- ZrTiSi, (001) film, about 7 Å thick (on the ordered crystal's own axes), with Hf for the outermost Zr: PBEsol+DMFT electronic heat capacity coefficient γ 7.623 mJ/(mol K²)
- CoGeN2 (P63/mmc): PBEsol+DMFT electronic heat capacity coefficient γ 6.736 mJ/(mol K²)
- TiZn2 (P-62m, hexagonal), keeping the ScZn2 lattice: PBEsol+DMFT electronic heat capacity coefficient γ 7.206 mJ/(mol K²)
- BaNiS3 (P63/mmc, hexagonal): PBEsol+DMFT electronic heat capacity coefficient γ 2.860 mJ/(mol K²)
- Ti2Co3Sn2 (R3m, rhombohedral): PBEsol+DMFT electronic heat capacity coefficient γ 49.637 mJ/(mol K²)
- CoPdNi2 (P3m1, trigonal): PBEsol+DMFT electronic heat capacity coefficient γ 95.88 mJ/(mol K²)
- Co4Ga3Ge (R-3m, rhombohedral): PBEsol+DMFT electronic heat capacity coefficient γ 46.344 mJ/(mol K²)
- VMnGaC (P-6m2, hexagonal): PBEsol+DMFT electronic heat capacity coefficient γ 23.164 mJ/(mol K²)
- NiAg2CuO4 (P2/m, monoclinic): PBEsol+DMFT electronic heat capacity coefficient γ 15.640 mJ/(mol K²)
- ScRh2Si2 (100) surface (I4/mmm, tetragonal), 3.9 Å slab: PBEsol+DMFT electronic heat capacity coefficient γ 9.565 mJ/(mol K²)
- Cu2STe (P-4m2, tetragonal), (100)-plane biaxial strain: +2.4%: PBEsol+DMFT electronic heat capacity coefficient γ 5.440 mJ/(mol K²)
- Hf2NbC3 (C2/m): PBEsol+DMFT electronic heat capacity coefficient γ 3.822 mJ/(mol K²)
- W2Co3Al3 (P4mm, tetragonal): PBEsol+DMFT electronic heat capacity coefficient γ 17.264 mJ/(mol K²)
- Y3Ru2Au (P4/mmm, tetragonal): PBEsol+DMFT electronic heat capacity coefficient γ 9.300 mJ/(mol K²)
- Hf3Ni (I4/mmm, tetragonal): PBEsol+DMFT electronic heat capacity coefficient γ 12.612 mJ/(mol K²)
- CoRh (Pnma, orthorhombic): PBEsol+DMFT electronic heat capacity coefficient γ 18.380 mJ/(mol K²)
- Ti4SnTe8 (001) surface (F-43m, cubic), 11.2 Å slab: PBEsol+DMFT electronic heat capacity coefficient γ 66.66 mJ/(mol K²)
- TaCo2Al5 (I4/mmm, tetragonal): PBEsol+DMFT electronic heat capacity coefficient γ 3.304 mJ/(mol K²)
- FePtGa2 (P4/mmm, tetragonal): PBEsol+DMFT electronic heat capacity coefficient γ 12.172 mJ/(mol K²)
- Ru4PtAl5 (P4/mmm): PBEsol+DMFT electronic heat capacity coefficient γ 18.61 mJ/(mol K²)
- Rh2Zn (I4/mmm, tetragonal): PBEsol+DMFT electronic heat capacity coefficient γ 10.635 mJ/(mol K²)
- Zr2NiP (Amm2, orthorhombic): PBEsol+DMFT electronic heat capacity coefficient γ 7.400 mJ/(mol K²)
- Au3Pd (Fmmm): PBEsol+DMFT electronic heat capacity coefficient γ 2.756 mJ/(mol K²)
- V6N (P-31m, trigonal), keeping the Mn6N lattice: PBEsol+DMFT electronic heat capacity coefficient γ 27.013 mJ/(mol K²)